Computed values

Within PBEsol, wurtzite CdSe is found to have a unit-cell volume (4 atoms) of 113.0 Å³ and a volume per atom of 28.25 Å³.
rhombohedral Ba3RuS6 [R-3c] was studied in PBEsol, where its unit-cell volume (hexagonal axes) equals 1595 Å³ and its number of formula units Z equals 6.
trigonal Sc4Co6InGa [P-3m1] was studied in SOGGA, where its unit-cell volume (12 atoms) equals 169.9 Å³ and its volume per atom equals 14.16 Å³.
cubic TiNbCr4 [F-43m] was studied in MS1, where its unit-cell volume (24 atoms) equals 318.9 Å³.
orthorhombic BaHfTe3 [Pnma] was studied in r2SCAN+rVV10, where its unit-cell volume equals 666.6 Å³ and its number of formula units Z equals 4.
cubic Li3As [Fm-3m] was studied in HSE06, where its unit-cell volume (16 atoms) equals 225.9 Å³ and its volume per atom equals 14.12 Å³.
monoclinic HfPd2NiSi4 [Pm] was studied in PBEsol, where its unit-cell volume (Z = 1) equals 116.9 Å³ and its volume per atom equals 14.61 Å³.
orthorhombic Mo5Ge [Cmmm] was studied in BEEF-vdW, where its unit-cell volume (Z = 2) equals 187.6 Å³.
Within HSE06+D3(BJ), orthorhombic YAt3 [Cmcm] is found to have a unit-cell volume (16 atoms) of 586.7 Å³.
Within rVV10, SbScSeSTe [Cm] is found to have a unit-cell volume of 554.9 Å³ and a number of atoms in the cell of 20.
Within r2SCAN+rVV10, tetragonal Nd2Pd3Sb4 [P-4m2] is found to have a unit-cell volume of 217.2 Å³ and a number of atoms in the cell of 9.
Within PBE, CdHgTe2 [Pmn21] is found to have a unit-cell volume (8 atoms) of 292.7 Å³ and a volume per atom of 36.58 Å³.
hexagonal CaZnSi [P6_3/mmc] was studied in PBEsol, where its unit-cell volume (6 atoms) equals 122.5 Å³.
zinc-blende GaP [F-43m] was studied in PET-MAD-S 1.6 (machine-learned potential), where its unit-cell volume equals 161.7 Å³, its number of atoms in the cell equals 8 and its volume per atom equals 20.21 Å³.
monoclinic Sb3GaS4Te2 [Cm] was studied in PBEsol, where its unit-cell volume (20 atoms) equals 623.5 Å³ and its volume per atom equals 31.17 Å³.
Within r2SCAN, tetragonal NaNdO2 [I4_1/amd] is found to have a unit-cell volume (Z = 4) of 247.0 Å³ and a volume per atom of 15.44 Å³.
Within r2SCAN+rVV10, triclinic In3AlSe5S [P1] is found to have a unit-cell volume (10 atoms) of 275.9 Å³ and a volume per atom of 27.59 Å³.
Within r2SCAN+rVV10, trigonal RbSn2I2F [P-3m1] is found to have a unit-cell volume (Z = 1) of 220.3 Å³ and a volume per atom of 36.71 Å³.
Rb2Tl5Mn2F11 [Amm2] was studied in r2SCAN, where its unit-cell volume equals 762.0 Å³ and its number of atoms in the cell equals 40.
Within r2SCAN, Rb2YCu3F12 [C2] is found to have a unit-cell volume of 560.5 Å³ and a number of atoms in the cell of 36.
cubic BAs [F-43m] was studied in PBE+D3, where its unit-cell volume (Z = 4) equals 110.2 Å³.
Within MACE-MPA-0 (machine-learned potential), orthorhombic Hf2TaTiV4Ge4 [Amm2] is found to have a unit-cell volume of 383.4 Å³, a number of atoms in the cell of 24 and a volume per atom of 15.98 Å³.
Within PBEsol, monoclinic Ga2Al3SbP4 [Cm] is found to have a unit-cell volume (20 atoms) of 435.9 Å³.
In4SiS3 [Fmmm] was studied in r2SCAN, where its unit-cell volume (32 atoms) equals 697.9 Å³.
Within PBEsol, orthorhombic Sc2GaN3 [Immm] is found to have a unit-cell volume (Z = 2) of 128.1 Å³.
Within PET-OMat-S (machine-learned potential), Lu3Pb7 [Cmmm] is found to have a unit-cell volume of 567.6 Å³, a number of formula units Z of 2 and a volume per atom of 28.38 Å³.
Within r2SCAN+U+rVV10, rhombohedral Rb3Mn2F9 [R-3m] is found to have a unit-cell volume (hexagonal axes) of 619.9 Å³, a number of formula units Z of 3 and a volume per atom of 14.76 Å³.
orthorhombic IrPdSi2 [Pmn2_1] was studied in PBEsol, where its unit-cell volume equals 114.3 Å³ and its number of atoms in the cell equals 8.
Within r2SCAN+U, monoclinic KMnCmWO6 [P2_1] is found to have a unit-cell volume of 257.6 Å³ and a number of atoms in the cell of 20.
rhombohedral Sr2RhZn [R3m] was studied in LDA, where its unit-cell volume (hexagonal axes, Z = 3) equals 351.8 Å³.
rock-salt TiN [Fm-3m] was studied in GFN1-xTB (tight binding), where its unit-cell volume (8 atoms) equals 73.50 Å³ and its volume per atom equals 9.187 Å³.
monoclinic Co3PtPd3Al [C2/c] was studied in PBEsol, where its unit-cell volume equals 418.9 Å³ and its number of formula units Z equals 4.